Simulation summary

## perovskite CsCaH3 in Pm-3m
r²SCAN results
ω_max: 1244 cm-1
zone-center wavenumber νLO of the highest longitudinal mode: 1121 cm-1
phonon band center: 480 cm-1
ΘD from the first moment of the phonon DOS: 921 K
largest gap in the phonon spectrum: 247 cm-1
zero-point vibrational energy: 89.3 meV atom⁻¹

## Ni3Ti-type TiPt3, Sb at the Pt position (site 1 of 2), 1-in-24 replacement
MS0 results
average DOS within approximately ±0.4 eV of the Fermi level: 0.569 states/eV per atom

## TaRu3Ga2 in No. 123
r²SCAN results
Bader volume averaged over Ta sites: 12.2 Å3
Bader volume averaged over Ru sites: 16.9 Å3
Bader volume averaged over Ga sites: 11.4 Å3

## trigonal SnSe2(0001)/fluorite ThO2(111)
r2SCAN+rVV10 with HSE06 band edges results
valence band offset of SnSe2 with respect to ThO2: 0.205 eV
conduction band offset of SnSe2 with respect to ThO2: -4.56 eV

## ordered Hf0.5Zr1.5N in No. 164
HSE06 results
calculated Eg: 0.00 eV

## CrAlF6 in No. 123, uud state
HSE06 results
largest on-site spin moment: 2.377 Bohr magnetons
relative energy (ferromagnetic start = 0): -16.95 meV per Cr atom

## MgZr2TaN4 in No. 10
r²SCAN results
DOS at the Fermi level: 0.26 per eV per atom

## rhodium dioxide in No. 166
vdW-DF2 results
average DOS within approximately ±0.4 eV of the Fermi level: 0.912 states/eV per atom

## rutile tin dioxide
GGA-PBEsol results
remark: doubtful
εs: 12.3
experiment: static permittivity = 14 (cassiterite, natural mineral, dielectric-liquid separation method)

## Au2Sc2SeS3 in No. 8
WC results
average electron effective mass: 1.00 mₑ

## KNaTeF6 in No. 149
r²SCAN results
average electron effective mass: 1.80 mₑ

## ZrTiSbAs in No. 187
r²SCAN results
mean interband ε″ (800–2500 nm): 33

## BaAg2IrF8 in No. 10
r²SCAN results
remark: has imaginary modes; without LO-TO splitting
highest phonon wavenumber at q = 0 (without LO–TO splitting): 565 cm-1

## (0 1 0)-oriented double perovskite La2ZnPtO6 surface, d_slab = 5.7 Å
r2SCAN+D3(BJ) results
WF: 5.13 eV

## TiRuPtCu in Pmmm, at 6 GPa
r²SCAN results
average DOS within approximately ±0.2 eV of the Fermi level: 0.858 states/eV per atom
⟨vF⟩: 2.783 10⁵ m/s

## Ag4In in No. 87
vdW-DF2 results
elastic stiffness constant C33: 60.06 GPa
elastic stiffness constant C44: 19.08 GPa
ν_VRH: 0.391

## cubic calcium titanate, Ca 2p, reference: calcium, in space group 225
r²SCAN results
VBM-referenced binding energy (BE): 345.50 eV
core-electron binding energy shift (ΔCEBE): -0.70 eV
core-level binding energy shift due to initial-state effects: -2.94 eV
final-state contribution to the CLS: 2.24 eV

## CaSnGeO5 in No. 2, temperature: 300, mass of: Sn, mass: 72.6
Boltzmann equation in r2SCAN, with Sn's mass set to 72.6 results
Tr(κph)/3 at T = 300 K from the phonon Boltzmann equation at the r2SCAN level, with one atomic species assigned a different mass: 3.25 W/(m·K)
largest eigenvalue of κ_lat (r2SCAN, phonon BTE, T = 300 K, one element's mass altered): 3.71 W/(m·K)
lattice thermal conductivity along the least conductive direction at 300 K (BTE, r2SCAN, one element's atomic mass modified): 2.50 W/(m·K)
lattice thermal conductivity anisotropy κ_max/κ_min at 300 K with one element's mass changed (BTE, r2SCAN): 1.48
direction-averaged κL at 300 K without isotope scattering (r2SCAN phonon BTE, modified atomic mass for one element): 3.27 W/(m·K)
average phonon linewidth-to-frequency ratio at 300 K from the r2SCAN Boltzmann transport equation with the mass of one element modified: 3.43 %

## Rb2InScS4 in No. 10
optPBE-vdW results
formation enthalpy: -1.46 eV atom⁻¹

## lutetium nitride in No. 225
r2SCAN+rVV10 results
atomization energy per atom: 6.85 eV atom⁻¹

## MgAu2Sn in No. 6
HSE06 results
remark: doubtful: it includes the strain energy of another functional's geometry
formation enthalpy: -0.32 eV atom⁻¹

## ordered Sn0.5Ge0.5I2 in No. 10
r²SCAN results
modulus of rigidity: 6 GPa
modulus of elasticity: 15 GPa

## Ta2NbHfN4 in No. 25
r²SCAN results
mean atomic volume: 11.1 Å³ per atom

## (2 0 1)-oriented Mg3V7Si5O20 surface in No. 12
r2SCAN+U results
remark: may be polar
surface energy per unit area: 1.84 J/m^2

## MnPd6Sn in No. 123
r²SCAN results
Mn 3d orbital occupancy per atom: 5.4
EF-referenced center of mass of the occupied Mn 3d partial DOS: -2.91 eV
Pd 4d orbital occupancy per atom: 9.4
EF-referenced center of mass of the occupied Pd 4d partial DOS: -2.67 eV
Sn 5s orbital occupancy per atom: 1.4
EF-referenced center of mass of the occupied Sn 5s partial DOS: -7.70 eV

## YCu3Ti4O12 in Im-3
r2SCAN+U results
formation enthalpy: -2.67 eV atom⁻¹

## Y3Rh2Ga in P4/mmm
r²SCAN results
Y 4d orbital occupancy per atom: 2.0
EF-referenced center of mass of the occupied Y 4d partial DOS: -2.35 eV
Rh 4d orbital occupancy per atom: 8.4
EF-referenced center of mass of the occupied Rh 4d partial DOS: -2.44 eV
Ga 4s orbital occupancy per atom: 1.2
EF-referenced center of mass of the occupied Ga 4s partial DOS: -6.42 eV

## Ag2MgSiTe4 in No. 82
r2SCAN+rVV10 results
mean atomic volume: 30.7 Å³ per atom

## Tl4ZrSe4 in No. 12, two-dimensional crystal, 2 monolayers
r2SCAN+rVV10 results
cleavage energy Ecl: 0.46 J/m^2

## SrNbO2N in I4/mcm
r²SCAN results
closest Nb–O contact distance: 2.03 Å
closest Nb–N contact distance: 2.05 Å
closest Sr–O contact distance: 2.60 Å

## Sr2MnSn2O8 in C2/m
r2SCAN + SOC results
magnetic anisotropy constant K: 0.022 MJ/m³
magnetic anisotropy energy (MAE): 0.025 meV per magnetic atom

## MgSn3O4 in No. 12, two-dimensional crystal, 2 monolayers
r2SCAN+D3(BJ) results
conduction band minimum below the vacuum level: 3.02 eV